BeCrSnF6 in P1 by r2SCAN+U+rVV10 → unit-cell volume 122.8 Å³, number of atoms in the cell 9
La6GaFeO2 in Fm-3m by PBEsol (remark: not the ground state) → unit-cell volume 956.5 Å³, number of atoms in the cell 40
In4Sb3Se in Pmm2 by r2SCAN → unit-cell volume (Z = 1) 222.1 Å³
TaCu in Pm-3m by mBEEF → unit-cell volume (Z = 1) 29.03 Å³
Ga2PAs in Cm by PET-OMat-S (machine-learned potential) → unit-cell volume (16 atoms) 356.4 Å³, volume per atom 22.27 Å³
Ba2GeSe4 in P21/m by HSE06 → unit-cell volume 443.6 Å³, number of formula units Z 2, volume per atom 31.69 Å³
Li2Rh3Si5 in Ibam by r2SCAN → unit-cell volume 598.8 Å³, number of formula units Z 4
TiFe2In in P4/mmm by SevenNet-0 (machine-learned potential) (remark: doubtful: it relaxed to a cell whose proportions differ from the given one's by over 8%) → unit-cell volume (4 atoms) 57.98 Å³
Gd2VZnAs2O2 in P-4m2 by r2SCAN → unit-cell volume (Z = 1) 140.8 Å³
Mg30MnAlO32 in P4/mmm by r2SCAN+U → unit-cell volume (Z = 1) 596.5 Å³
TaMn2P2 in I4/mmm by SevenNet-l3i5 (machine-learned potential) (remark: doubtful: it relaxed to a cell whose proportions differ from the given one's by over 8%) → unit-cell volume (Z = 2) 131.0 Å³, volume per atom 13.10 Å³
B2O3 in P63/m by r2SCAN → unit-cell volume (20 atoms) 231.6 Å³